Calculated properties

SrPdAu4In (space group #119); DFT (r2SCAN); volume of the unit cell (14 atoms): 283.2 Å³